formula, symmetry, method, remark, total magnetic moment per formula unit [μB]
Ba2CaRuFe2O9, "P-3m1, #164", DFT-r2SCAN, another spin order may be lower, 11.65
MgZn7Se8 (magnesium zinc selenide), "F-43m, #216", r²SCAN+rVV10, -, 0.00
A15 Ti3Ir, -, rev-vdW-DF2, -, 0.00
intermetallic NaAu5In6, "P6/mmm, #191", DFT-r2SCAN, -, 0.00
Sr13Mn8O30 (strontium manganese oxide), "P-1, #2", r²SCAN+U, -, 0.00
Co3Rh, P63/mmc, DFT-r2SCAN, -, 6.4
LiCoF4 (lithium cobalt fluoride), "P21/c, #14", r²SCAN+U, -, 0.00
MoO3 (molybdenum trioxide), "P63/m, #176", r²SCAN+rVV10, -, 0.00
Ce2RhPt4Si3 (cerium rhodium platinum silicide), "Ibam, #72", DFT-r2SCAN, -, 0.00
Mg2Si2(BF4)3F9, P3, DFT-r2SCAN, -, 0.00
La2PtSi3 (lanthanum platinum silicide), "Pmma, #51", DFT-r2SCAN, -, 0.00
KMo3S3 (potassium molybdenum sulfide), "P63/m, #176", DFT-r2SCAN, -, 0.00
Sn2(AsO4)(PO4)(OH)2·2H2O, "P-1, #2", DFT-r2SCAN, -, 0.00
CdZnTe2 (cadmium zinc telluride), "I-42d, #122", r²SCAN+rVV10, -, 0.00
Cu3(PO4)2, P-1, r²SCAN+rVV10, -, 0.00
ClF3, C2/m, r²SCAN+rVV10, -, 0.00